* zinc-blende ZnSe (F-43m, cubic): r²SCAN unit cell volume 182.1 Å³, number of atoms in the cell 8
* Zr4Mn3Fe2Ni2Ru (Amm2): r²SCAN unit cell volume (Z = 2) 362.4 Å³
* YBi2 intermetallic (C2/m, monoclinic): r²SCAN+rVV10 volume of the conventional unit cell 352.7 Å³, number of formula units Z 4
* AsBePRb4 (P1, triclinic): HSE06 unit-cell volume 789.8 Å³, number of atoms in the cell 21